{"formula": "WC-type zirconium monotelluride (11-20)/cubic gallium phosphide (111)B stack", "xc": "r2SCAN+rVV10", "remark": "this method failed a lab check: work of separation", "work of separation per unit area [J/m^2]": 1.64}
{"formula": "Ca2ZnN2", "sg": "I4/mmm", "xc": "r²SCAN", "percent change in lattice parameter a per 1% change in volume": 0.39, "relative change in cell parameter c (%) for a relative volume change of 1%": 0.21}
{"formula": "PbTe2", "sg": "I4/mcm", "case": "+6.75% shear strain between [110] and [001]", "xc": "PBEsol", "lowest q = 0 optical phonon frequency ν_opt (minus sign if imaginary) [cm-1]": -31.52}
{"formula": "Li2Co3MnO8", "sg": "C2/m", "xc": "r2SCAN+U", "total magnetic moment per atom [Bohr magnetons per atom]": 0.00}
{"formula": "BiCrTaO6", "sg": "Cmm2", "xc": "r2SCAN+U", "Cr-site μ_spin magnitude (incl. SOC) [μ_B]": 2.41}
{"formula": "HfWSi2C4", "sg": "P3m1", "xc": "HSE06", "formation energy [eV/atom]": 0.12}
{"formula": "Pd8Ag2Bi", "sg": "C2/m", "xc": "r²SCAN", "Fermi-level DOS including spin-orbit effects [per eV per atom]": 0.46}
{"formula": "RbRaUO4", "sg": "I4mm", "xc": "r2SCAN+U", "electron DOS effective mass [m_e]": 5.0, "CB effective density of states at 300 K [per cm³]": 2.8e+20, "spacing of the two lowest conduction bands in the spin channel of the CBM [eV]": 0.00, "m*_DOS,h [m_e]": 32, "N_v at 300 K [per cm³]": 4.5e+21, "E(VB) − E(VB−1) in the spin channel of the valence-band maximum [eV]": 1.07}